{"compound": "Ca3LaGaSb4", "space_group": "No. 63", "method": "DFT (r2SCAN)", "unit cell volume [Å³]": 1123, "number of formula units Z": 4}
{"compound": "La2TeI2", "space_group": "No. 166", "method": "vdW-DF3-opt2", "cell volume V (hexagonal axes, Z = 3) [Å³]": 567.6}
{"compound": "Ti2IrPtNi2Ga2", "space_group": "No. 115", "method": "PET-OMat-S (machine-learned potential)", "unit cell volume [Å³]": 112.5, "number of formula units Z": 1}
{"compound": "LaPdAl2", "space_group": "No. 63", "method": "DFT (r2SCAN)", "unit-cell volume [Å³]": 350.9, "number of formula units Z": 4, "volume per atom [Å³]": 21.93}